When Li2O (Fm-3m) at ambient pressure is measured, the linear thermal expansion coefficient is 33.6 10⁻⁶/K (298 to 1273 K), the heat capacity is 54.1 J/(mol K) (298 K) and the standard entropy is 37.6 J/(mol K) (298 K). LDA gives lithium oxide (Li2O) [No. 225] (at 10 GPa) a lowest optical phonon frequency at Γ (imaginary shown as negative) of 561.8 cm^-1, an average linear thermal expansion coefficient at 300 K of 11.19 ×10⁻⁶ K⁻¹, a Grüneisen parameter at 300 K of 1.201, a C_P(T = 300 K) of 46.92 J/(mol K) and an entropy at 298.15 K of 28.395 J/(mol K).